Calculated properties

- BaPb3Cl8 (space group Pm-3m, No. 221): PBEsol, harmonic top-to-bottom frequency ratio of the lowest-lying gap in the PBEsol phonon spectrum (1 when there is no gap) 1, harmonic ZPVE at the GGA-PBEsol level 20.6 meV atom⁻¹, harmonic lattice entropy at 298 K from PBEsol phonons 535 J/(mol K), constant-volume heat capacity at 298 K (PBEsol, harmonic approximation) 290 J/(mol K)
- PtCdIn (space group F-43m, No. 216): PBEsol, harmonic top-to-bottom frequency ratio of the lowest-lying gap in the PBEsol phonon spectrum (1 when there is no gap) 1, harmonic ZPVE at the GGA-PBEsol level 20.4 meV atom⁻¹, harmonic lattice entropy at 298 K from PBEsol phonons 129.3 J/(mol K), constant-volume heat capacity at 298 K (PBEsol, harmonic approximation) 72.9 J/(mol K)
- LaC6 (space group R-3m, No. 166), element: La: PBEsol, harmonic top-to-bottom frequency ratio of the lowest-lying gap in the PBEsol phonon spectrum (1 when there is no gap) 1, harmonic ZPVE at the GGA-PBEsol level 139.5 meV atom⁻¹, harmonic lattice entropy at 298 K from PBEsol phonons 82.6 J/(mol K), constant-volume heat capacity at 298 K (PBEsol, harmonic approximation) 82.6 J/(mol K), average La vibrational frequency (PBEsol) 92 cm^-1, PBEsol rms displacement of La along one axis at 298 K 0.099 Å
- Li2LaIn (space group Fm-3m, No. 225): PBEsol, harmonic top-to-bottom frequency ratio of the lowest-lying gap in the PBEsol phonon spectrum (1 when there is no gap) 2.85, harmonic ZPVE at the GGA-PBEsol level 36.3 meV atom⁻¹, harmonic lattice entropy at 298 K from PBEsol phonons 133.6 J/(mol K)
- HoAg2Si2 (space group I4/mmm): PBEsol, harmonic top-to-bottom frequency ratio of the lowest-lying gap in the PBEsol phonon spectrum (1 when there is no gap) 1.46, harmonic ZPVE at the GGA-PBEsol level 33.8 meV atom⁻¹, harmonic lattice entropy at 298 K from PBEsol phonons 170.0 J/(mol K), constant-volume heat capacity at 298 K (PBEsol, harmonic approximation) 115.0 J/(mol K)
- KAgThS3 (space group Cmcm, No. 63): PBEsol, harmonic top-to-bottom frequency ratio of the lowest-lying gap in the PBEsol phonon spectrum (1 when there is no gap) 1.37, harmonic ZPVE at the GGA-PBEsol level 29.4 meV atom⁻¹, harmonic lattice entropy at 298 K from PBEsol phonons 222.0 J/(mol K), constant-volume heat capacity at 298 K (PBEsol, harmonic approximation) 141.0 J/(mol K)
- LaIrGe2 (space group Cmcm, No. 63), element: Ge: PBEsol, harmonic top-to-bottom frequency ratio of the lowest-lying gap in the PBEsol phonon spectrum (1 when there is no gap) 1, harmonic ZPVE at the GGA-PBEsol level 25.8 meV atom⁻¹, harmonic lattice entropy at 298 K from PBEsol phonons 153.6 J/(mol K), average Ge vibrational frequency (PBEsol) 166 cm^-1, Ge-sublattice mean force constant with the PBEsol functional 136 N/m, PBEsol rms displacement of Ge along one axis at 0 K 0.0422 Å
- Ba3SiO (space group R-3c, No. 167), element: Ba: PBEsol, harmonic top-to-bottom frequency ratio of the lowest-lying gap in the PBEsol phonon spectrum (1 when there is no gap) 1, harmonic ZPVE at the GGA-PBEsol level 23.2 meV atom⁻¹, harmonic lattice entropy at 298 K from PBEsol phonons 220.0 J/(mol K), average Ba vibrational frequency (PBEsol) 75 cm^-1, Ba-sublattice mean force constant with the PBEsol functional 58 N/m
- CuF3 (space group R-3c): PBEsol, harmonic top-to-bottom frequency ratio of the lowest-lying gap in the PBEsol phonon spectrum (1 when there is no gap) 1.04, harmonic ZPVE at the GGA-PBEsol level 53.0 meV atom⁻¹, harmonic lattice entropy at 298 K from PBEsol phonons 90.4 J/(mol K), constant-volume heat capacity at 298 K (PBEsol, harmonic approximation) 83.6 J/(mol K)
- LaRe4Ge2 (space group Cmmm, No. 65), element: Ge: PBEsol, harmonic top-to-bottom frequency ratio of the lowest-lying gap in the PBEsol phonon spectrum (1 when there is no gap) 1, harmonic ZPVE at the GGA-PBEsol level 29.5 meV atom⁻¹, harmonic lattice entropy at 298 K from PBEsol phonons 238.7 J/(mol K), average Ge vibrational frequency (PBEsol) 194 cm^-1, Ge-sublattice mean force constant with the PBEsol functional 171 N/m, PBEsol rms displacement of Ge along one axis at 0 K 0.0363 Å
- Cs2KBi (space group F-43m, No. 216), element: K: PBEsol, harmonic top-to-bottom frequency ratio of the lowest-lying gap in the PBEsol phonon spectrum (1 when there is no gap) 1.24, harmonic ZPVE at the GGA-PBEsol level 10.3 meV atom⁻¹, harmonic lattice entropy at 298 K from PBEsol phonons 246.8 J/(mol K), constant-volume heat capacity at 298 K (PBEsol, harmonic approximation) 99.2 J/(mol K), average K vibrational frequency (PBEsol) 85 cm^-1
- Zr3Ge2 (space group P4/mbm, No. 127), element: Ge: PBEsol, harmonic top-to-bottom frequency ratio of the lowest-lying gap in the PBEsol phonon spectrum (1 when there is no gap) 1, harmonic ZPVE at the GGA-PBEsol level 32.7 meV atom⁻¹, harmonic lattice entropy at 298 K from PBEsol phonons 155.0 J/(mol K), average Ge vibrational frequency (PBEsol) 187 cm^-1, Ge-sublattice mean force constant with the PBEsol functional 161 N/m, PBEsol rms displacement of Ge along one axis at 0 K 0.0371 Å